First-principles data

When La3Cu2(101) surface (space group I4/mmm) (3.6-Å-thick slab) is calculated with GGA-PBEsol, the surface energy per unit area is 1.06 J/m2.
We ran r²SCAN on Zr16Al4C13S7(0001) surface (space group P3m1) and found that its surface energy per unit area is 0.04 J/m2.
We ran r²SCAN on YRu2Al10(021) surface (space group Cmcm) and found that its surface energy per unit area is 1.57 J/m2.
We ran r²SCAN on the (10-11) surface of HoV6Sn6 (space group P6/mmm) (ending in 2 Sn over 3 V) and found that its surface energy per unit area is 1.52 J/m2.
When the (311) surface of K3Co2F7 (space group C2) (ending in KF over Co and 2 F) is calculated with r2SCAN+U, the surface energy per unit area is 0.61 J/m2.
When NbBrCl4(101) surface (space group P-1) is calculated with r2SCAN+rVV10, the surface energy per unit area is 0.14 J/m2.
When Pb4SnTe5(100) surface (space group I4/mmm) (4.5-Å-thick slab) is calculated with PET-OMat-S (machine-learned potential), the surface energy per unit area is 0.15 J/m2.
When the (311) surface of RbRaYWO6 (space group F-43m) is calculated with r²SCAN (remark: may be polar), the surface energy per unit area is 1.28 J/m2.
When KPbF2Br(100) surface (space group Cmcm) (11.9-Å-thick slab) is calculated with r2SCAN+SOC (remark: doubtful: it includes the strain energy of another functional's geometry), the surface energy per unit area is 0.33 J/m2.
We ran r²SCAN on BiZnO3(10-14) surface (space group R3) and found that its surface energy per unit area is 0.59 J/m2.
When Li4CuGa2SbS8(110) surface (space group P-42m) is calculated with r2SCAN+rVV10 (remark: may be polar), the surface energy per unit area is 0.74 J/m2.
When the (21-30) surface of Cr2VTe3 (space group P63/mcm) is calculated with r2SCAN+rVV10, the surface energy per unit area is 0.77 J/m2.
When Cu2SiS3(010) surface (space group Cmc2_1) is calculated with r2SCAN+rVV10, the surface energy per unit area is 0.56 J/m2.
When Au2In(101) surface (space group I4/mcm) (13.6-Å-thick slab) is calculated with PET-OMat-S (machine-learned potential), the surface energy per unit area is 0.57 J/m2.
When the (010) surface of Ca5LaGe3 (space group Imm2) is calculated with r²SCAN, the surface energy per unit area is 0.73 J/m2.
When the (01-12) surface of MgSn(BO3)2 (space group R-3) is calculated with r²SCAN, the surface energy per unit area is 1.11 J/m2.